DFT results

Q: What does LAK give for willemite-II silicon nitride?
A: The volume of the conventional unit cell is 268.5 Å³ and the number of atoms in the cell is 28.

Task: estimate the EAM (force field) result for beta-nickel monoaluminide.
Answer: unit cell volume (Z = 1) 22.71 Å³

Q: What does r2SCAN meta-GGA give for Sr3STe2 (space group I4/mmm)?
A: The cell volume V is 414.5 Å³ and the number of atoms in the cell is 12.

Q: What does r2SCAN meta-GGA give for orthorhombic Ca3Rh2Ga3 (space group Pnma)?
A: The unit cell volume (Z = 4) is 695.4 Å³.

Task: estimate the r2SCAN+D3(BJ) result for monoclinic InGaTeS (space group Pm).
Answer: unit cell volume 226.8 Å³ and number of formula units Z 2

Task: estimate the MACE-MPA-0 (machine-learned potential) result for orthorhombic NbRuAl (space group Cmcm).
Answer: unit cell volume (12 atoms) 191.3 Å³

Q: What does DFT (PBEsol) give for hexagonal MnNi3 (space group P6_3/mmc)?
A: The unit cell volume is 85.94 Å³ and the number of atoms in the cell is 8.

Task: estimate the DFT (PBE) result for tetragonal BaB2Se4 (space group I422).
Answer: conventional cell volume (Z = 2) 354.1 Å³

Q: What does r2SCAN+rVV10 give for CuZn2(BC4N4)3(CN)4 (space group Cm)?
A: The unit cell volume (76 atoms) is 1150 Å³.

Task: estimate the SCAN+rVV10 result for VH4 (space group Cccm).
Answer: conventional cell volume 107.5 Å³ and number of formula units Z 4

Task: estimate the r2SCAN meta-GGA result for orthorhombic La3Mg4Ge4 (space group Immm).
Answer: unit cell volume 530.0 Å³ and number of atoms in the cell 22

Task: estimate the DFT (PBEsol) result for Mg3CdTeS3 (space group R3m).
Answer: unit-cell volume (hexagonal axes) 609.4 Å³ and number of formula units Z 3

Q: What does r2SCAN+rVV10 give for rhombohedral Mn2CrCl7 (space group R-3m)?
A: The conventional cell volume (hexagonal axes) is 1412 Å³ and the number of formula units Z is 6.

Task: estimate the r2SCAN meta-GGA result for monoclinic Mg2Zn2Se3S (space group C2).
Answer: cell volume V 377.5 Å³ and number of formula units Z 2

Q: What does MACE-MPA-0 (machine-learned potential) give for tetragonal MgIn2Ga (space group I-4m2)?
A: The conventional cell volume is 186.7 Å³, the number of atoms in the cell is 8 and the volume per atom is 23.34 Å³.

Task: estimate the rSCAN result for trigonal CsAgSnCl6 (space group P312).
Answer: unit cell volume 309.2 Å³ and number of formula units Z 1